DFT (r2SCAN) run on MgHgS2 (Cm) finished: C46 = 6.3 GPa
r²SCAN+rVV10 run on Sr3Ga2P4 (Pnnm) finished: C11 = 55.3 GPa, C12 = 39.2 GPa, C13 = 31.1 GPa, C22 = 115 GPa, C23 = 38.0 GPa, C33 = 115 GPa
DFT (r2SCAN) run on MoGeAs (C2/m) finished: C46 = 12.8 GPa
DFT (r2SCAN) run on Al4Zn2Ag5 (C2/m) finished: C44 = 23.8 GPa, C55 = 48.9 GPa, C66 = 31.9 GPa, C15 = -3.7 GPa, C25 = 0.1 GPa, C35 = -2.9 GPa
DFT (r2SCAN) run on CrLaSi (Pnma) finished: C11 = 154 GPa, C12 = 35.0 GPa, C13 = 42.6 GPa, C22 = 139 GPa, C23 = 47.9 GPa, C33 = 92.1 GPa
DFT (r2SCAN) run on RuCa3C4 (C2/m) finished: C11 = 165 GPa, C12 = 13.0 GPa, C13 = 85.7 GPa, C22 = 128 GPa, C23 = 38.8 GPa, C33 = 129 GPa
DFT (r2SCAN) run on AuMg11Ba (C2/m) finished: C46 = 0.9 GPa
r²SCAN+rVV10 run on Sr5SnS6 (C2/m) finished: C44 = 44.6 GPa, C55 = 44.6 GPa, C66 = 34.2 GPa, C15 = -14.5 GPa, C25 = 14.5 GPa, C35 = 0.0 GPa
r²SCAN+rVV10 run on α-tin telluride finished: C11 = 81.9 GPa, C12 = 16.4 GPa, C13 = 26.7 GPa, C33 = 42.1 GPa, C44 = 34.5 GPa, C14 = -19.0 GPa
DFT (r2SCAN) run on Ni3Cu7 (C2/m) finished: C11 = 297 GPa, C12 = 156 GPa, C13 = 98.4 GPa, C22 = 230 GPa, C23 = 163 GPa, C33 = 288 GPa
DFT (r2SCAN) run on MoTa3 (P2_1/m) finished: C44 = 83.2 GPa, C55 = 87.4 GPa, C66 = 66.7 GPa, C15 = 6.9 GPa, C25 = -1.7 GPa, C35 = 7.6 GPa
r²SCAN+U run on ZnNiF4 (P-1) finished: C24 = 15.0 GPa, C25 = 8.4 GPa, C26 = -10.4 GPa, C34 = 11.0 GPa, C35 = 10.7 GPa, C36 = -13.5 GPa
DFT (r2SCAN) run on Zr3N2 (R-3c) finished: C11 = 369 GPa, C12 = 130 GPa, C13 = 121 GPa, C33 = 379 GPa, C44 = 121 GPa, C14 = -1.4 GPa
DFT (r2SCAN) run on zirconium titanate (C2/m) finished: C11 = 283 GPa, C12 = 121 GPa, C13 = 124 GPa, C22 = 248 GPa, C23 = 121 GPa, C33 = 335 GPa
DFT (r2SCAN) run on Ti4CO (I4_1md) finished: C11 = 382 GPa, C12 = 99.1 GPa, C13 = 98.8 GPa, C33 = 404 GPa, C44 = 137 GPa, C66 = 38.8 GPa
DFT (r2SCAN) run on TaTiN (Pnma) finished: C11 = 375 GPa, C12 = 207 GPa, C13 = 128 GPa, C22 = 318 GPa, C23 = 136 GPa, C33 = 478 GPa
DFT (r2SCAN) run on Sn3In3Y2 (Pmmm) finished: C11 = 75.8 GPa, C12 = 55.0 GPa, C13 = 52.5 GPa, C22 = 84.6 GPa, C23 = 49.2 GPa, C33 = 84.8 GPa
DFT (r2SCAN) run on PtGdF7 (P2_1/c) finished: C44 = 52.5 GPa, C55 = 46.9 GPa, C66 = 36.4 GPa, C15 = 23.0 GPa, C25 = -16.2 GPa, C35 = 0.0 GPa
DFT (r2SCAN) run on MgNiRhGa (F-43m) finished: C11 = 170 GPa, C12 = 149 GPa, C44 = 93.9 GPa
DFT (r2SCAN) run on Al11RuCa (C2/m) finished: C46 = -5.0 GPa
DFT (r2SCAN) run on Al2CuIrNi2Ti2 (P-4m2) finished: C11 = 300 GPa, C12 = 76.8 GPa, C13 = 178 GPa, C33 = 201 GPa, C44 = 107 GPa, C66 = 21.2 GPa
r²SCAN+U run on MoTiCrO6 (P4_2nm) finished: C11 = 310 GPa, C12 = 208 GPa, C13 = 168 GPa, C33 = 433 GPa, C44 = 124 GPa, C66 = 228 GPa
r²SCAN+U+rVV10 run on Fe7Sb10O18Br8 (P-1) finished: C45 = 5.4 GPa, C46 = -8.0 GPa, C56 = -7.4 GPa
r²SCAN+rVV10 run on SnHgAg2Se3S (Cm) finished: C44 = 13.5 GPa, C55 = 18.1 GPa, C66 = 5.6 GPa, C15 = 0.5 GPa, C25 = 2.1 GPa, C35 = 1.3 GPa
r²SCAN+rVV10 run on ScRbGeSe3 (P2_1/m) finished: C44 = 24.1 GPa, C55 = 12.7 GPa, C66 = 20.6 GPa, C15 = -1.9 GPa, C25 = -0.3 GPa, C35 = 5.5 GPa
DFT (r2SCAN) run on Pd3LaS4 (Pm-3n) finished: C11 = 152 GPa, C12 = 85.5 GPa, C44 = 37.4 GPa
r²SCAN+rVV10 run on BiSn2Ba2 (Cmmm) finished: C44 = 9.9 GPa, C55 = 29.5 GPa, C66 = 9.1 GPa
DFT (r2SCAN) run on La4Pt2Ag5 (P2/m) finished: C11 = 96.9 GPa, C12 = 49.2 GPa, C13 = 52.5 GPa, C22 = 83.4 GPa, C23 = 59.0 GPa, C33 = 76.6 GPa
DFT (r2SCAN) run on WIn6O12 (R-3) finished: C15 = 6.4 GPa
DFT (r2SCAN) run on strontium sulfite (Pnma) finished: C11 = 102 GPa, C12 = 28.0 GPa, C13 = 28.8 GPa, C22 = 128 GPa, C23 = 47.6 GPa, C33 = 132 GPa
DFT (r2SCAN) run on Na4Sn4C6O12F6 (P-1) finished: C11 = 79.9 GPa, C12 = 19.4 GPa, C13 = 13.7 GPa, C22 = 39.5 GPa, C23 = 11.4 GPa, C33 = 32.8 GPa
DFT (r2SCAN) run on In3LaS6 (P2_1/m) finished: C46 = -1.0 GPa